Calculated properties

| crystal | space group | functional | total magnetic moment [μB/formula unit] |
|---|---|---|---|
| CsScO2 | Fd-3m | r2SCAN meta-GGA | 0.00 |